MACE-MPA-0 (machine-learned potential) predicts that YInOTe2 (P4/nmm) has a unit cell volume of 270.7 Å³ and a number of formula units Z of 2.
PBE+D3(BJ) predicts that Mo3S5Se (Cm, No. 8) has a unit cell volume (18 atoms) of 316.7 Å³.
SevenNet-l3i5 (machine-learned potential) predicts that BiYO2Te (I4mm, No. 107) has a unit cell volume of 204.5 Å³, a number of formula units Z of 2 and a volume per atom of 20.45 Å³.
DFT (PBEsol) gives MgRh2Si (Fm-3m, No. 225) a unit cell volume of 209.5 Å³, a number of formula units Z of 4 and a volume per atom of 13.09 Å³.
DFT (r2SCAN) predicts that κ-Fe3AlC (Pm-3m, No. 221) (remark: doubtful) has a unit cell volume (Z = 1) of 54.31 Å³ and a volume per atom of 10.86 Å³.
rev-vdW-DF2 gives TiSi2-type RuAl2 a unit cell volume (Z = 8) of 337.1 Å³.
SevenNet-l3i5 (machine-learned potential) predicts that CsLiTa2O6 (P4/mmm, No. 123) has a unit cell volume of 132.9 Å³ and a number of formula units Z of 1.
PET-OMAD-S (machine-learned potential) gives C49 hafnium disilicide a unit cell volume (12 atoms) of 190.9 Å³.
DFT (r2SCAN) predicts that Ca3SnF2 (Cmcm, No. 63) has a unit cell volume (24 atoms) of 548.6 Å³ and a volume per atom of 22.86 Å³.
hybrid DFT (HSE06) gives KCuH3 (P63/mmc, No. 194) a unit cell volume of 131.8 Å³ and a number of atoms in the cell of 10.
DFT (PBEsol) gives Cd6MgSe3Te4 (R3m, No. 160) a unit cell volume (hexagonal axes) of 1315 Å³ and a number of atoms in the cell of 42.
optB86b-vdW predicts that pyrite-type ruthenium diselenide has a unit cell volume of 213.4 Å³ and a number of atoms in the cell of 12.